We ran DFT (r2SCAN) on CaAl2O(BO3)2 [R-3c] and found that its Fröhlich coupling constant α for electrons is 2.78, its polaron binding energy for electrons is 187 meV, its electron polaron effective mass is 0.97 m_0, its dimensionless Fröhlich hole–phonon coupling constant is 10.6 and its mean energy of the longitudinal polar phonons is 65 meV.

We ran DFT (r2SCAN) on cubic Tb2O3 and found that its Fröhlich coupling constant α for electrons is 1.85, its polaron binding energy for electrons is 131 meV, its electron polaron effective mass is 0.72 m_0 and its mean energy of the longitudinal polar phonons is 69 meV.

When Ag2BaSiSe4 [I222] is calculated with r2SCAN+rVV10 and r2SCAN, the Fröhlich coupling constant α for electrons is 0.906, the polaron binding energy for electrons is 16 meV, the electron polaron effective mass is 0.26 m_0, the dimensionless Fröhlich hole–phonon coupling constant is 1.15, the polaronic binding energy of a hole is 20 meV and the hole effective mass including the polaron correction is 0.44 m_0.

When ZrBaTeO6 [P-31c] is calculated with DFT (r2SCAN), the Fröhlich coupling constant α for electrons is 3.38, the polaron binding energy for electrons is 180 meV, the electron polaron effective mass is 1.7 m_0 and the mean energy of the longitudinal polar phonons is 53 meV.

When Ta2Sr2O7 [Cmc21] is calculated with DFT (r2SCAN), the Fröhlich coupling constant α for electrons is 3.54, the polaron binding energy for electrons is 221 meV, the electron polaron effective mass is 2.1 m_0, the dimensionless Fröhlich hole–phonon coupling constant is 5.77 and the mean energy of the longitudinal polar phonons is 60 meV.